Calculated properties

Q: What does r2SCAN + spin-orbit coupling give for rhombohedral Cd5SeS4 in #160?
A: The undoped conductivity σ along lattice vector a divided by scattering time τ at 600 K is 7.4e-05 ×10¹⁸ per Ω m s, the undoped conductivity σ along lattice vector a divided by scattering time τ at 900 K is 0.0047 ×10¹⁸ per Ω m s, the σcc/τ at zero doping and T = 600 K is 5.8e-05 ×10¹⁸ per Ω m s and the σcc/τ at zero doping and T = 900 K is 0.0038 ×10¹⁸ per Ω m s.

Q: What does r2SCAN + spin-orbit coupling give for WMo2Se2S4 in P3m1 (remark: The undoped crystal's own electrons and holes change the coefficient by 10 μV/K or more up to 10¹⁹ per cm³ at 900 K, and the second set's often at heavier doping and lower temperature too. Those values hang on the gap, and on giving electrons and holes the same relaxation time. r2SCAN usually makes a gap too narrow. HSE06 gives these bands a gap of 1.08 eV)?
A: The intrinsic conductivity normalised by the relaxation time τ at 600 K is 0.0029 ×10¹⁸ per Ω m s and the intrinsic conductivity normalised by the relaxation time τ at 900 K is 0.062 ×10¹⁸ per Ω m s.

Q: What does HSE06 + spin-orbit coupling give for monoclinic AgCdGaTe3 in #8?
A: The intrinsic conductivity normalised by the scattering time τ along the axis of highest σ at 300 K is 7.9e-06 ×10¹⁸ per Ω m s, the intrinsic conductivity normalised by the scattering time τ along the axis of highest σ at 600 K is 0.0098 ×10¹⁸ per Ω m s, the intrinsic conductivity normalised by the scattering time τ along the axis of highest σ at 900 K is 0.15 ×10¹⁸ per Ω m s, the undoped electrical conductivity over relaxation time along the second principal axis at 300 K is 4.2e-06 ×10¹⁸ per Ω m s, the undoped electrical conductivity over relaxation time along the second principal axis at 600 K is 0.0052 ×10¹⁸ per Ω m s and the undoped electrical conductivity over relaxation time along the second principal axis at 900 K is 0.070 ×10¹⁸ per Ω m s.

Task: estimate the r2SCAN + spin-orbit coupling result for Bi2Se3 in C2/m (remark: The undoped crystal's own electrons and holes change the coefficient by 10 μV/K or more up to 10¹⁹ per cm³ at 600 K and up to 10²⁰ at 900 K, and the second set's often at heavier doping and lower temperature too. Those values, of which some even have their sign reversed, hang on the gap, and on giving electrons and holes the same relaxation time. r2SCAN usually makes a gap too narrow. HSE06 gives these bands a gap of 0.57 eV).
Answer: intrinsic conductivity normalised by the relaxation time τ at 300 K 0.0014 ×10¹⁸ per Ω m s, intrinsic conductivity normalised by the relaxation time τ at 600 K 0.17 ×10¹⁸ per Ω m s and intrinsic conductivity normalised by the relaxation time τ at 900 K 1.1 ×10¹⁸ per Ω m s

Q: What does HSE06 + spin-orbit coupling give for tetragonal B2AsP in #122?
A: The undoped conductivity σ along lattice vector a divided by scattering time τ at 900 K is 0.00014 ×10¹⁸ per Ω m s and the σcc/τ at zero doping and T = 900 K is 0.00011 ×10¹⁸ per Ω m s.

Task: estimate the HSE06 + spin-orbit coupling result for monoclinic Ta2PdS6 in #12.
Answer: intrinsic conductivity normalised by the relaxation time τ at 300 K 0.016 ×10¹⁸ per Ω m s, intrinsic conductivity normalised by the relaxation time τ at 600 K 0.80 ×10¹⁸ per Ω m s and intrinsic conductivity normalised by the relaxation time τ at 900 K 3.5 ×10¹⁸ per Ω m s

Task: estimate the r2SCAN + spin-orbit coupling result for monoclinic Cu2ZrTeSeS in #12 (remark: The undoped crystal's own electrons and holes change the coefficient by 10 μV/K or more up to 10¹⁹ per cm³ at 600 K and up to 10¹⁹ at 900 K, and the second set's often at heavier doping and lower temperature too. Those values hang on the gap, and on giving electrons and holes the same relaxation time. r2SCAN usually makes a gap too narrow. HSE06 gives these bands a gap of 0.70 eV).
Answer: intrinsic conductivity normalised by the scattering time τ along the axis of highest σ at 300 K 0.019 ×10¹⁸ per Ω m s, intrinsic conductivity normalised by the scattering time τ along the axis of highest σ at 600 K 0.83 ×10¹⁸ per Ω m s, intrinsic conductivity normalised by the scattering time τ along the axis of highest σ at 900 K 3.5 ×10¹⁸ per Ω m s, undoped electrical conductivity over relaxation time along the second principal axis at 300 K 0.0043 ×10¹⁸ per Ω m s, undoped electrical conductivity over relaxation time along the second principal axis at 600 K 0.19 ×10¹⁸ per Ω m s and undoped electrical conductivity over relaxation time along the second principal axis at 900 K 0.81 ×10¹⁸ per Ω m s

Q: What does HSE06 + spin-orbit coupling give for Cu2CdGeSe2S2 in C2?
A: The intrinsic conductivity normalised by the scattering time τ along the axis of highest σ at 600 K is 4.5e-05 ×10¹⁸ per Ω m s, the intrinsic conductivity normalised by the scattering time τ along the axis of highest σ at 900 K is 0.0041 ×10¹⁸ per Ω m s, the undoped electrical conductivity over relaxation time along the second principal axis at 600 K is 3.8e-05 ×10¹⁸ per Ω m s, the undoped electrical conductivity over relaxation time along the second principal axis at 900 K is 0.0037 ×10¹⁸ per Ω m s, the undoped conductivity-to-relaxation-time ratio in the third most conductive principal direction at 600 K is 3.5e-05 ×10¹⁸ per Ω m s and the undoped conductivity-to-relaxation-time ratio in the third most conductive principal direction at 900 K is 0.0035 ×10¹⁸ per Ω m s.

Task: estimate the r2SCAN + spin-orbit coupling result for rhombohedral Y3In3HfSe8 in #166 (remark: The undoped crystal's own electrons and holes change the coefficient by 10 μV/K or more up to 10¹⁸ per cm³ at 600 K and up to 10¹⁹ at 900 K, and the second set's often at heavier doping and lower temperature too. Those values hang on the gap, and on giving electrons and holes the same relaxation time. r2SCAN usually makes a gap too narrow. HSE06 gives these bands a gap of 0.60 eV).
Answer: intrinsic conductivity normalised by the relaxation time τ at 300 K 0.0029 ×10¹⁸ per Ω m s, intrinsic conductivity normalised by the relaxation time τ at 600 K 0.18 ×10¹⁸ per Ω m s and intrinsic conductivity normalised by the relaxation time τ at 900 K 0.85 ×10¹⁸ per Ω m s

Task: estimate the HSE06 + spin-orbit coupling result for chalcopyrite AgInTe2.
Answer: undoped conductivity σ along lattice vector a divided by scattering time τ at 600 K 0.0012 ×10¹⁸ per Ω m s, undoped conductivity σ along lattice vector a divided by scattering time τ at 900 K 0.029 ×10¹⁸ per Ω m s, σcc/τ at zero doping and T = 600 K 0.0013 ×10¹⁸ per Ω m s and σcc/τ at zero doping and T = 900 K 0.029 ×10¹⁸ per Ω m s

Task: estimate the HSE06 + spin-orbit coupling result for orthorhombic Ba2SrCaSb2O in #71.
Answer: intrinsic conductivity normalised by the relaxation time τ at 600 K 0.0022 ×10¹⁸ per Ω m s and intrinsic conductivity normalised by the relaxation time τ at 900 K 0.044 ×10¹⁸ per Ω m s

Q: What does HSE06 + spin-orbit coupling give for AuO in C2/c?
A: The intrinsic conductivity normalised by the scattering time τ along the axis of highest σ at 300 K is 3.4 ×10¹⁸ per Ω m s, the intrinsic conductivity normalised by the scattering time τ along the axis of highest σ at 600 K is 17 ×10¹⁸ per Ω m s, the intrinsic conductivity normalised by the scattering time τ along the axis of highest σ at 900 K is 34 ×10¹⁸ per Ω m s, the undoped electrical conductivity over relaxation time along the second principal axis at 300 K is 1.0 ×10¹⁸ per Ω m s, the undoped electrical conductivity over relaxation time along the second principal axis at 600 K is 4.8 ×10¹⁸ per Ω m s and the undoped electrical conductivity over relaxation time along the second principal axis at 900 K is 9.3 ×10¹⁸ per Ω m s.

Q: What does HSE06 + spin-orbit coupling give for proustite Ag3AsS3?
A: The undoped conductivity σ along lattice vector a divided by scattering time τ at 900 K is 6e-05 ×10¹⁸ per Ω m s and the σcc/τ at zero doping and T = 900 K is 3.6e-05 ×10¹⁸ per Ω m s.

Q: What does r2SCAN + spin-orbit coupling give for orthorhombic LaOS in #64?
A: The undoped conductivity σ along lattice vector a divided by scattering time τ at 900 K is 7.9e-06 ×10¹⁸ per Ω m s, the σbb/τ at zero doping and T = 900 K is 0.00041 ×10¹⁸ per Ω m s and the σcc/τ at zero doping and T = 900 K is 0.00042 ×10¹⁸ per Ω m s.